Calculated properties

[r²SCAN] Y3Co2Sn3 (space group Cmcm), 119Sn Mössbauer spectrum: mean isomer shift δ with respect to CaSnO₃ or SnO₂ = 1.75 mm/s